Calculated properties

According to r2SCAN+rVV10 with HSE06 band edges, ZnO(11-20) on top of Ta3N5(001), fit 2 has a valence offset (film less substrate) of -1.31 eV and a conduction offset (film less substrate) of -1.02 eV.

At the r2SCAN+rVV10 level, a (1 1 0)-oriented cubic CsInBr3 surface (space group Fm-3m) (12.1 Å thick film) shows a surface energy of 0.19 J/m².

According to r2SCAN+rVV10, amorphous Hf48Sc23Al19La10 oxide (remark: a learned potential made the glass) has a Cahill-Pohl minimum thermal conductivity at 300 K of 0.95 W/(m K), a Cahill-Pohl minimum thermal conductivity at high temperature of 1.1 W/(m K), a longitudinal speed of sound of 5.09 km/s and a transverse speed of sound of 2.63 km/s.

According to r2SCAN+rVV10 shifted to the HSE06 gap, monoclinic Sr2Ca3As4 (space group P21/c) has a theoretical onset above band gap of 0.23 eV, an onset of direct absorption at 10 per μm of 2.55 eV, a direct absorption at 589 nm of 4.1 per μm and an efficiency of an ideal solar cell 0.5 μm thick by direct absorption of 25.8 %.

According to DFT-r2SCAN, tetragonal Pt9CuIn2 (space group P4/mmm) has a mean Bader charge (Pt) of -0.31 e, a mean Bader charge (Cu) of 0.50 e and a mean Bader charge (In) of 1.16 e.

At the DFT-r2SCAN level, tetragonal MgIrAl5 (space group P4/mmm) shows an elastic constant (C11) of 207 GPa, an elastic constant (C12) of 36.5 GPa, an elastic constant (C13) of 83.0 GPa, an elastic constant (C33) of 113 GPa, an elastic constant (C44) of 61.6 GPa and an elastic constant (C66) of 17.9 GPa.

At the DFT-r2SCAN level, monoclinic AmTa3O9 (space group P21/m) shows a sizes of spin moments (with spin-orbit coupling, Am) of 5.30 μB.

According to vdW-DF2, orthorhombic Ti4Co3Cu (space group Pmmm) (remark: doubtful: it includes the strain energy of another functional's geometry) has a formation energy of -0.28 eV per atom.